We ran G0W0@r2SCAN on cubic Cu3 Sb4 Sc3 in I-43d and found that its offset of the lowest direct bandgap above the fundamental bandgap in one-shot GW before excitonic corrections is 0.06 eV. When CsMgAsO4 in P21/c is calculated with G0W0@r2SCAN, the offset of the lowest direct bandgap above the fundamental bandgap in one-shot GW before excitonic corrections is 0.07 eV. When rhombohedral CdTiO3 is calculated with G0W0@r2SCAN, the offset of the lowest direct bandgap above the fundamental bandgap in one-shot GW before excitonic corrections is 0.11 eV.